Simulation summary

According to r²SCAN, Zr2AlN (R3m) has a conventional cell volume (hexagonal axes, Z = 3) of 197.1 Å³.
At the r²SCAN level, infinite-layer BaCuO2 shows a conventional cell volume of 60.29 Å³ and a number of formula units Z of 1.
At the GGA-PBEsol level, Mg3YSc3 (P63/m) shows a conventional cell volume (Z = 2) of 339.8 Å³.
According to GAM, Sc3Co4Si4 (Immm) has a conventional cell volume (Z = 2) of 295.0 Å³.
According to r²SCAN+rVV10, Na12Cd7In (R-3) has a conventional cell volume (hexagonal axes) of 1652 Å³ and a number of atoms in the cell of 60.
According to PET-MAD-S 1.6 (machine-learned potential), Ge3N4 (I-43d) has a conventional cell volume of 314.6 Å³ and a number of formula units Z of 4.
According to r²SCAN+D3(BJ), SbSI (P3m1) has a conventional cell volume (Z = 1) of 92.53 Å³.
At the r²SCANh level, Sr8HgSn7O24 (P-1) shows a conventional cell volume of 532.0 Å³ and a number of atoms in the cell of 40.
At the AM05 level, L11 NiCu (R-3m) shows a conventional cell volume (hexagonal axes) of 64.15 Å³, a number of atoms in the cell of 6 and a volume per atom of 10.69 Å³.
According to GGA-PBEsol, tetragonal BaTiO3 (P4mm) has a conventional cell volume (5 atoms) of 63.73 Å³.
According to rVV10, HfSnSe4 (P-1) has a conventional cell volume (Z = 1) of 160.0 Å³ and a volume per atom of 26.67 Å³.
According to PET-OMAD-S (machine-learned potential), YAsS (Pnma) has a conventional cell volume (12 atoms) of 240.8 Å³ and a volume per atom of 20.06 Å³.
According to GGA-PBE, ZnSnN2 (P-4m2) has a conventional cell volume (4 atoms) of 55.65 Å³.
According to PET-OMAD-S (machine-learned potential), ScInO3 (R32) has a conventional cell volume (hexagonal axes) of 365.3 Å³ and a number of formula units Z of 6.
At the r²SCAN level, Cu3VTeS3 (R3m) shows a conventional cell volume (hexagonal axes, 24 atoms) of 499.9 Å³.
According to BLYP, FeBr2 (P-3m1) (remark: it relaxed far from the starting structure) has a conventional cell volume (3 atoms) of 139.6 Å³.
At the GGA-PBE level, zinc-blende ZnS (F-43m) shows a conventional cell volume (8 atoms) of 161.8 Å³.
At the HSE06 level, Ga2In3As3Sb2 (Imm2) shows a conventional cell volume of 572.8 Å³ and a number of formula units Z of 2.
According to r²SCAN, Y2FeAl4Ge2 (I4/mmm) has a conventional cell volume of 333.9 Å³, a number of formula units Z of 2 and a volume per atom of 18.55 Å³.
According to r²SCAN, Rb2Li2OBr2 (I4/mmm) has a conventional cell volume of 337.0 Å³ and a number of atoms in the cell of 14.
At the GGA-PBEsol level, YSc3AlInP6 (Pmm2) shows a conventional cell volume of 228.6 Å³ and a number of formula units Z of 1.
At the PET-MAD-S 1.6+D3(BJ) (machine-learned potential) level, Al2B4N5P (R3) shows a conventional cell volume (hexagonal axes, Z = 3) of 396.9 Å³.
According to GGA-PBEsol, IrAl3 (Pmm2) has a conventional cell volume (Z = 1) of 57.42 Å³.
According to r²SCAN, Sr3SbBO3 (P63/mmc) has a conventional cell volume (Z = 2) of 338.2 Å³.
According to SCAN+rVV10, Sc2HfAs3 (I4/mmm) has a conventional cell volume (12 atoms) of 238.1 Å³.
At the LDA level, PbGeS3 (Cm) shows a conventional cell volume of 477.6 Å³, a number of formula units Z of 4 and a volume per atom of 23.88 Å³.
According to r²SCAN, WN (P63mc) has a conventional cell volume (Z = 8) of 162.2 Å³.
At the r²SCAN level, Y3Sc3B2N8 (R3m) shows a conventional cell volume (hexagonal axes) of 532.6 Å³, a number of atoms in the cell of 48 and a volume per atom of 11.10 Å³.
According to GGA-PBEsol, LiCr2IO6 (R3) has a conventional cell volume (hexagonal axes, Z = 3) of 317.4 Å³ and a volume per atom of 10.58 Å³.
According to PBE+U, Sr6Pr2Fe4O15 (C2) has a conventional cell volume of 888.8 Å³ and a number of atoms in the cell of 54.
According to r²SCAN, Sn5Ge4Si (I-4) has a conventional cell volume of 569.2 Å³ and a number of atoms in the cell of 20.
At the LDA level, Hf2MoWO10 (Pm) shows a conventional cell volume of 173.3 Å³ and a number of formula units Z of 1.